DFT results

orthorhombic K3WN3 (space group Cmcm, no. 63) | r²SCAN | n-type DOS effective mass: 0.97 m_e | N_C (300 K): 2.4e+19 cm⁻³ | ΔE to next CB: 0.87 eV | effective hole mass: 4.9 m_e | effective hole mass for density of states calculations: 8.4 m_e | 300 K effective density of valence-band states N_V: 6.1e+20 cm⁻³
orthorhombic NbZr3N4 (space group Pmmm, no. 47), at the lattice parameters of HfZr3N4 | SOGGA11 | density of states within about 0.2 eV of the Fermi energy: 0.364 states/eV per atom